MnBe3 in Pm-3m by r²SCAN => magnetic moment 0.00 μB per atom
BiAl₂Se₄ in P4/nnc, I(Se), in the growth that favours it most by r2SCAN+rVV10 with HSE06 band edges => formation energy with Fermi level in mid gap 1.01 eV
Mg₂Zr₃Au₃ in P6₃/mcm by r²SCAN => colour CIELAB (L*) 83, colour CIELAB (a*) 0.00, colour CIELAB (b*) 10, colour CIELAB (C*) 10
Sr3MgPtO6 in R-3c, electrons by HSE06 with spin–orbit coupling (remark: The electrons are so heavy that they may hop rather than move in bands, which the calculation assumes) => Seebeck coefficient at 300 K (doping 1e+18 per cm³) -774 μV/K, Seebeck coefficient at 300 K (doping 1e+19 per cm³) -576 μV/K, Seebeck coefficient at 300 K (doping 1e+20 per cm³) -379 μV/K, Seebeck coefficient at 300 K (doping 1e+21 per cm³) -193 μV/K
WRhNi₂ in I4/mmm by GGA-PBEsol => density of states within about 0.2 eV of the Fermi level 0.705 states/eV per atom, mean Fermi velocity 3.266 10⁵ m/s, shear modulus (Hill average) 117.7 GPa, Young's modulus (Hill average) 310.5 GPa, elastic constant C11 403.5 GPa, elastic constant C12 257.1 GPa
BaSrZr₂As₄O₁₆ in C2/m, +2.4% shear strain between [010] and [001] by GGA-PBEsol (remark: doubtful: the differences between the cells may be largely numerical noise or rounding) => electron effective mass 0.89 electron masses
MnScGaS₄ in Pnma, at 600 K by r²SCAN => frequency below which heat is carried in 100 nm grains (50%) 51 cm-1, frequency below which heat is carried in 100 nm grains (90%) 153 cm-1
interface between Sb(0001) and N-terminated Ta₂N(−12−11) (ε-Fe2N structure) by r2SCAN+rVV10 => work of separation 1.18 J/m², contact angle 0 degrees, spacing 1.69 Å